DFT results

Sc4Cr2Ga3C3 (C2/c, no. 15) by r²SCAN => Sc 3d contribution to N(E_F) in states per eV per Sc atom 0.31, Cr 3d contribution to N(E_F) in states per eV per Cr atom 0.67, Ga 4s contribution to N(E_F) in states per eV per Ga atom 0.029, Ga 4p contribution to N(E_F) in states per eV per Ga atom 0.21, C 2p contribution to N(E_F) in states per eV per C atom 0.091
MgCd2HgSe4 (I-42m, no. 121) by PBEsol (remark: doubtful) => static ε_r 12.3
K2AgBi (Cmcm), electrons by r2SCAN with spin–orbit coupling (remark: The undoped crystal's own electrons and holes change the coefficient by 10 μV/K or more up to 10¹⁸ per cm³ at 900 K, and the second set's often at heavier doping and lower temperature too. Those values hang on the gap, and on giving electrons and holes the same relaxation time. r2SCAN usually makes a gap too narrow. HSE06 gives these bands a gap of 1.12 eV) => maximum PF/τ at 300 K 11 ×10¹⁰ W/(m K² s), maximum PF/τ at 600 K 32 ×10¹⁰ W/(m K² s), maximum PF/τ at 900 K 55 ×10¹⁰ W/(m K² s)
La2Pd3PtP4 (P-4m2, no. 115) by r²SCAN => density 8.44 g/cm^3
La2PtZn3Al4 (P-4m2, no. 115) by r²SCAN => ε_1 at 633 nm -2.2, ε_2 at 633 nm 23
AlOsO4 (P2_1/c, no. 14) by r²SCAN => E_f -2.02 eV atom⁻¹
Na7LiTe4 (P-43m) by PBEsol => K_0 21 GPa
SnGeSe3 (001) (C2/m, no. 12) by r2SCAN+rVV10 => surface ionisation energy 5.46 eV
LiLaPd (P-62m, no. 189) by PBEsol => volume per atom 21.6 Å3/atom
Zr6B2CS3 (C2/m, no. 12) by r²SCAN => absorption cross section per particle volume (C_abs/V) for a small sphere immersed in water, 400 to 700 nm 14 μm²/μm³, absorption cross section per particle volume (C_abs/V) for a small sphere immersed in water, 700 to 1350 nm 10 μm²/μm³
Pd2Zn3In (P6/mmm, no. 191) by r²SCAN => ρλ along the worst axis 11.1 ×10⁻¹⁶ Ω m²
LiRh(IO3)4 (P-1, no. 2) by r2SCAN+rVV10 => mean Bader basin volume V_Bader of Li 3.0 Å3, mean Bader basin volume V_Bader of Rh 11.9 Å3, mean Bader basin volume V_Bader of I 15.9 Å3, mean Bader basin volume V_Bader of O 14.3 Å3
MgSn2Se4 (C2/m), at 300 K by r2SCAN+rVV10 => lattice thermal conductivity along the a axis 0.85 W/(m·K), lattice thermal conductivity along [010] 1.2 W/(m·K), phonon thermal conductivity parallel to c 0.96 W/(m·K)
Na3PuSb2Te6 (C2/m, no. 12) by r2SCAN+rVV10 => shortest Sb–Te distance 3.07 angstrom, shortest Pu–Te distance 3.14 angstrom, shortest Na–Te distance 3.17 angstrom
W-Ca amorphous alloy (22 at.% Ca, balance W) by r²SCAN (remark: a learned potential made the glass; the alloy has partly unmixed; this method failed its lab check) => total thermal conductivity at 100 K 1.68 W/(m·K), total thermal conductivity at 150 K 2.40 W/(m·K), total thermal conductivity at 200 K 3.10 W/(m·K), total thermal conductivity at 250 K 3.79 W/(m·K), total thermal conductivity at 400 K 5.91 W/(m·K), total thermal conductivity at 500 K 7.34 W/(m·K)
InGa5Te4S2 (Cm, no. 8) by r2SCAN+D3(BJ) => directional harmonic mean hole mass ⟨1/m_h*⟩⁻¹ 0.598 mₑ